First-principles data

When Pt2PdIn (P21/m, no. 11) is calculated with r2SCAN meta-GGA, the ρ × λ (worst axis) is 15.6 ×10⁻¹⁶ Ω m².

We ran r2SCAN meta-GGA on Mg6AuIn2 (P-62m, no. 189) and found that its ρ × λ (worst axis) is 17.5 ×10⁻¹⁶ Ω m².

When Co4BP3 (Pm, no. 6) is calculated with r2SCAN meta-GGA, the ρ × λ (worst axis) is 40.5 ×10⁻¹⁶ Ω m².

When Ni12SiAs3 (P4/mmm, no. 123) is calculated with r2SCAN meta-GGA, the ρ × λ (worst axis) is 24.7 ×10⁻¹⁶ Ω m² and the degree of transport spin polarisation is 21 %.

We ran r2SCAN meta-GGA on Hf2CoAl3 (P63/mmc, no. 194) and found that its ρ × λ (worst axis) is 30.1 ×10⁻¹⁶ Ω m² and its degree of transport spin polarisation is 30 %.

When MgMnRu2 (P4/mmm, no. 123) is calculated with r2SCAN meta-GGA, the ρ × λ (worst axis) is 27.5 ×10⁻¹⁶ Ω m².

We ran r2SCAN meta-GGA on CaNi2As2 (P-3m1, no. 164) and found that its ρ × λ (worst axis) is 22.4 ×10⁻¹⁶ Ω m².

We ran r2SCAN meta-GGA on LaCoGa4 (Pmma, no. 51) and found that its ρ × λ (worst axis) is 65.3 ×10⁻¹⁶ Ω m².

When Ra2HgF8 (Immm, no. 71) is calculated with r2SCAN meta-GGA, the ρ × λ (worst axis) is 664 ×10⁻¹⁶ Ω m² and the degree of transport spin polarisation is -74 %.

We ran r2SCAN meta-GGA on ZrRhIn2 (I4/mmm) and found that its ρ × λ (worst axis) is 19.1 ×10⁻¹⁶ Ω m².

We ran r2SCAN meta-GGA on V3Ag (Cmmm, no. 65) and found that its ρ × λ (worst axis) is 19.0 ×10⁻¹⁶ Ω m².

We ran r2SCAN meta-GGA on Pt (R-3m, no. 166) and found that its ρ × λ (worst axis) is 6.46 ×10⁻¹⁶ Ω m².

We ran r2SCAN meta-GGA on Pd4Pt3 (C2/m, no. 12) and found that its ρ × λ (worst axis) is 9.79 ×10⁻¹⁶ Ω m².

We ran r2SCAN meta-GGA on MnNi4Zn3 (R-3m) and found that its ρ × λ (worst axis) is 12.2 ×10⁻¹⁶ Ω m² and its degree of transport spin polarisation is 73 %.

When La2Pt4AgAl3 (P-4m2, no. 115) is calculated with r2SCAN meta-GGA, the ρ × λ (worst axis) is 34.7 ×10⁻¹⁶ Ω m².

When YMo3B7 (Pnma) is calculated with r2SCAN meta-GGA, the ρ × λ (worst axis) is 31.9 ×10⁻¹⁶ Ω m².